r2SCAN with HSE06 band edges gives a substitutional Mg impurity at the Ga site in hexagonal gallium(III) sulfide [P61, no. 169] (site at 0.01 0.33 0, multiplicity 6, Wyckoff letter a) a photoluminescence linewidth at 300 K for recombination of a conduction-band electron with the defect in charge state 0 of 0.43 eV.

r2SCAN with HSE06 band edges gives a missing Ag atom in AgIr(SO4)2 [C2/m, no. 12] (remark: further charges may be stable) a photoluminescence linewidth at 300 K for recombination of a conduction-band electron with the defect in charge state 0 of 0.59 eV.

r2SCAN with HSE06 band edges predicts that a substitutional Ba impurity at the Rb site in KTP-type rubidium titanyl phosphate (site at 0.12 0.78 0.25, multiplicity 4, Wyckoff letter a) (remark: further charges may be stable) has a free-to-bound emission linewidth at 300 K (hole capture in charge state 0) of 0.73 eV.

r2SCAN with HSE06 band edges gives Gd on La's site in La6WO12 [R-3] (remark: further charges may be stable) a photoluminescence linewidth at 300 K for recombination of a conduction-band electron with the defect in charge state +1 of 0.69 eV.

r2SCAN+rVV10 with HSE06 band edges predicts that a substitutional Be impurity at the B site in K3BAs2 [C2/c, no. 15] (remark: further charges may be stable) has a photoluminescence linewidth at 300 K for recombination of a conduction-band electron with the defect in charge state 0 of 0.29 eV.

r2SCAN with HSE06 band edges predicts that a substitutional Li impurity at the Ca site in calcium tungstate [I41/a, no. 88] (remark: further charges may be stable) has a photoluminescence linewidth at 300 K for recombination of a conduction-band electron with the defect in charge state 0 of 0.64 eV.

r2SCAN with HSE06 band edges gives a missing O atom in A-type dysprosium oxide (site at 0 0 0, multiplicity 1, Wyckoff letter a) (remark: further charges may be stable) a free-to-bound emission linewidth at 300 K (hole capture in charge state 0) of 0.56 eV.

r2SCAN+rVV10 with HSE06 band edges gives a substitutional C impurity at the O site in Te4O9 [R-3, no. 148] (Wyck. 18f, x/a = 0.03, y/b = 0.77, z/c = 0.55) (remark: further charges may be stable) a free-to-bound emission linewidth at 300 K (hole capture in charge state +3) of 0.66 eV.

r2SCAN with HSE06 band edges gives antisite Li on the Be sublattice in LiBeN (lithium beryllium nitride) [P21/c, no. 14] a photoluminescence linewidth at 300 K for recombination of a conduction-band electron with the defect in charge state 0 of 0.60 eV.

r2SCAN with HSE06 band edges predicts that a substitutional N impurity at the O site in strontium orthogermanate [P21/c, no. 14] (4e (0.28, 0.52, 0.06)) has a free-to-bound emission linewidth at 300 K (hole capture in charge state -1) of 0.66 eV.

r2SCAN with HSE06 band edges gives interstitial N in Sc2(CN2)3 [R-3c] a free-to-bound emission linewidth at 300 K (hole capture in charge state -3) of 0.52 eV.

r2SCAN with HSE06 band edges predicts that a substitutional Li impurity at the Mg site in orthoenstatite-type magnesium metagermanate (crystallographic site 8c, frac. coords. [0.16, 0.12, 0.51]) (remark: further charges may be stable) has a photoluminescence linewidth at 300 K for recombination of a conduction-band electron with the defect in charge state 0 of 0.75 eV.